First-principles data

With PBEsol, we obtain for the (0 0 1) surface plane of W2Ta [C2/m] (18.2 Å thick layer) a vacuum work function of 3.86 eV.

With r2SCAN, we obtain for AlCrPt2 [P4/mmm] a D(E_F) of 0.26 per eV per atom.